DFT results

At the HSE06 hybrid DFT level, RbLiZnF6 (P312) (+1.5% uniaxial strain along [0001]) shows a computed electronic band gap of 0.00 eV.
At the HSE06 hybrid DFT level, Ta5Ga2P (I4/mcm) shows a computed electronic band gap of 0.00 eV.